compound & symmetry & theory & result \\
\hline
tetragonal HfZrC₂ & P4/mmm, No. 123 & PBEsol & unit-cell volume 49.94 Å³; number of formula units Z 1 \\
Rb2InAlSe4 & I-42m & LDA & unit-cell volume 432.0 Å³; number of formula units Z 2; volume per atom 27.00 Å³ \\
cryolite (trisodium hexafluoroaluminate) & - & PBEsol & unit-cell volume (20 atoms) 237.2 Å³ \\
tetragonal BaNb₅O₈ & P4/m, No. 83 & HSE06 & unit-cell volume 178.3 Å³; number of formula units Z 1; volume per atom 12.74 Å³ \\
orthorhombic LaPt₂Si & Cmcm, No. 63 & r²SCAN & unit-cell volume 319.8 Å³; number of formula units Z 4 \\
orthorhombic RuFe₂BC & Pnnm, No. 58 & PBE & unit-cell volume (20 atoms) 185.0 Å³ \\
cubic Mo₄GaTe₈ & F-43m, No. 216 & PBE & unit-cell volume 1324 Å³; number of atoms in the cell 52 \\
monoclinic La₅Ag₄ & C2/m, No. 12 & PBEsol & unit-cell volume (Z = 2) 511.3 Å³ \\
cubic Fe₆Al₂B & Fm-3m, No. 225 & r²SCAN & unit-cell volume (Z = 4) 422.6 Å³ \\
orthorhombic NiMn₃Se₄ & Pmn2₁, No. 31 & r²SCAN & unit-cell volume (Z = 2) 380.2 Å³; volume per atom 23.76 Å³ \\
La2NiTiO6 & R-3 & r²SCAN+U & unit-cell volume (hexagonal axes) 363.3 Å³; number of formula units Z 3; volume per atom 12.11 Å³ \\
tetragonal Y₄PS₃ & I4/mmm, No. 139 & r²SCAN & unit-cell volume 345.0 Å³; number of formula units Z 2 \\